When Ti5Nb5As6 (Amm2) is calculated with r²SCAN, the nearest neighbours (Ti–As) is 2.52 Å, the nearest neighbours (Ti–Ti) is 2.56 Å and the nearest neighbours (Nb–As) is 2.58 Å.

We ran r²SCAN on ScTi$_3$Zn$_4$ (P4/mmm) and found that its nearest neighbours (Ti–Zn) is 2.72 Å and its nearest neighbours (Sc–Zn) is 2.80 Å.

We ran r²SCAN on Ba$_2$MgIr$_4$Ge$_4$ (Cmcm) and found that its nearest neighbours (Ir–Ge) is 2.38 Å, its nearest neighbours (Mg–Ir) is 2.80 Å and its nearest neighbours (Ba–Ge) is 3.42 Å.

We ran r²SCAN on Ag$_4$SnF$_{10}$ (I4/m) and found that its nearest neighbours (Sn–F) is 2.11 Å and its nearest neighbours (Ag–F) is 2.29 Å.

When NdRh2Si2 (I4/mmm, tetragonal) is calculated with r²SCAN, the nearest neighbours (Rh–Si) is 2.40 Å and the nearest neighbours (Nd–Si) is 3.16 Å.

We ran r2SCAN+U+rVV10 on TlCuMn$_2$Cl$_6$ (C2/c) and found that its nearest neighbours (Cu–Cl) is 2.29 Å, its nearest neighbours (Mn–Cl) is 2.34 Å and its nearest neighbours (Tl–Cl) is 3.12 Å.

We ran r²SCAN on Ta$_7$W (R$\bar{3}$m) and found that its nearest neighbours (Ta–W) is 2.80 Å.

When Pu(NO$_2$)$_3$ (R3m) is calculated with r²SCAN, the nearest neighbours (N–O) is 1.24 Å and the nearest neighbours (Pu–O) is 2.47 Å.

When Co$_2$Zn$_2$Ge (P4/mbm) is calculated with r²SCAN, the nearest neighbours (Co–Ge) is 2.25 Å and the nearest neighbours (Co–Zn) is 2.55 Å.

When La$_3$Cu$_2$Al$_2$ (Immm) is calculated with r²SCAN, the nearest neighbours (Cu–Cu) is 2.59 Å, the nearest neighbours (Cu–Al) is 2.65 Å and the nearest neighbours (La–Cu) is 3.13 Å.

We ran r2SCAN+rVV10 on LiHgVO4 (P-421m) and found that its nearest neighbours (V–O) is 1.69 Å, its nearest neighbours (Li–O) is 1.97 Å and its nearest neighbours (Hg–O) is 2.00 Å.

We ran r²SCAN on Sc$_2$O$_2$Te (I4/mmm) and found that its nearest neighbours (Sc–O) is 2.09 Å and its nearest neighbours (Sc–Te) is 3.28 Å.

We ran r2SCAN+rVV10 on ReTe$_2$ (P$\bar{1}$) and found that its nearest neighbours (Re–Te) is 2.60 Å.

When LiSc$_2$Cl$_6$ (R3) is calculated with r²SCAN, the nearest neighbours (Sc–Cl) is 2.52 Å and the nearest neighbours (Li–Cl) is 2.57 Å.

When Ca$_4$SiP$_4$ (P4$_2$/nmc) is calculated with r²SCAN, the nearest neighbours (Si–P) is 2.26 Å and the nearest neighbours (Ca–P) is 2.92 Å.

We ran r²SCAN on Cu$_2$(PO$_4$)F (C2/c) and found that its nearest neighbours (P–O) is 1.53 Å, its nearest neighbours (Cu–O) is 1.90 Å and its nearest neighbours (Cu–F) is 1.94 Å.

When β-ZrSi is calculated with r²SCAN, the nearest neighbours (Si–Si) is 2.44 Å and the nearest neighbours (Zr–Si) is 2.74 Å.

We ran r2SCAN+rVV10 on La$_4$SiAs$_2$Se (P2/m) and found that its nearest neighbours (La–As) is 3.05 Å, its nearest neighbours (La–Si) is 3.07 Å and its nearest neighbours (La–Se) is 3.11 Å.

When TaRuRhIr (Pmmm) is calculated with r²SCAN, the nearest neighbours (Rh–Ir) is 2.74 Å and the nearest neighbours (Ta–Ru) is 2.74 Å.

When YSc$_2$Ru$_3$ (P4/mmm) is calculated with r²SCAN, the nearest neighbours (Sc–Ru) is 2.78 Å and the nearest neighbours (Y–Ru) is 2.90 Å.

We ran r2SCAN+U on Na$_2$Cu(NO$_3$)$_4$ (P2$_1$/c) and found that its nearest neighbours (N–O) is 1.23 Å, its nearest neighbours (Cu–O) is 1.96 Å and its nearest neighbours (Na–O) is 2.36 Å.

When La$_6$GeP$_2$Te$_3$ (C2/m) is calculated with r2SCAN+rVV10, the nearest neighbours (La–P) is 2.99 Å, the nearest neighbours (La–Ge) is 3.04 Å and the nearest neighbours (La–Te) is 3.26 Å.

We ran r2SCAN+rVV10 on Rb5US6 (C2/m, monoclinic) and found that its nearest neighbours (U–S) is 2.56 Å and its nearest neighbours (Rb–S) is 3.22 Å.

We ran r²SCAN on TiRu$_7$O$_{16}$ (Immm) and found that its nearest neighbours (Ru–O) is 1.93 Å and its nearest neighbours (Ti–O) is 1.96 Å.